r²SCAN+rVV10 predicts that amorphous 53.8Ga2O3–46.2GeO2 (mol%) (remark: a learned potential made the glass) has a vibrational entropy S_vib at 300 K of 2.25 k_B per atom and a phonon zero-point energy of 74.1 meV per atom.
r²SCAN+rVV10 gives amorphous 68.6SnO2–18.3In2O3–13GeO2 (mol%) (remark: a learned potential made the glass) a vibrational entropy S_vib at 300 K of 2.43 k_B per atom and a phonon zero-point energy of 67.8 meV per atom.
r²SCAN+rVV10 gives amorphous Hf60Lu40 oxynitride with 50% N (remark: a learned potential made the glass) a vibrational entropy S_vib at 300 K of 2.71 k_B per atom and a phonon zero-point energy of 63.3 meV per atom.
r²SCAN+rVV10 gives a-Si0.7Sr0.3O0.42N0.853 (remark: a learned potential made the glass) a vibrational entropy S_vib at 300 K of 1.88 k_B per atom and a phonon zero-point energy of 93.8 meV per atom.
r²SCAN+rVV10 gives amorphous Al46Lu38Hf16 oxide (remark: a learned potential made the glass) a vibrational entropy S_vib at 300 K of 2.26 k_B per atom and a phonon zero-point energy of 74.2 meV per atom.
DFT (r2SCAN) predicts that amorphous Fe64Ni18B10Ta8 (remark: a learned potential made the glass) has a vibrational entropy S_vib at 300 K of 3.43 k_B per atom and a phonon zero-point energy of 41.1 meV per atom.
r²SCAN+rVV10 gives amorphous Si79Al12Zr9 oxynitride with 66% N (remark: a learned potential made the glass) a vibrational entropy S_vib at 300 K of 1.41 k_B per atom and a phonon zero-point energy of 104 meV per atom.
r²SCAN+rVV10 gives a-Si33S67 (remark: a learned potential made the glass) a vibrational entropy S_vib at 300 K of 3.09 k_B per atom and a phonon zero-point energy of 55.6 meV per atom.
r²SCAN+rVV10 predicts that a-Si0.75Sr0.25O0.433N0.878 (remark: a learned potential made the glass) has a vibrational entropy S_vib at 300 K of 1.76 k_B per atom and a phonon zero-point energy of 96.7 meV per atom.
r²SCAN+rVV10 gives a-Si56C31H7O6 (2.171 g/cm3) (remark: a learned potential made the glass) a vibrational entropy S_vib at 300 K of 1.59 k_B per atom and a phonon zero-point energy of 96.9 meV per atom.
DFT (r2SCAN) predicts that amorphous Mo72B28 (remark: a learned potential made the glass) has a vibrational entropy S_vib at 300 K of 3.04 k_B per atom and a phonon zero-point energy of 51.2 meV per atom.
r²SCAN+rVV10 gives a-As39Ge30Te31 (remark: a learned potential made the glass) a vibrational entropy S_vib at 300 K of 4.99 k_B per atom and a phonon zero-point energy of 25.2 meV per atom.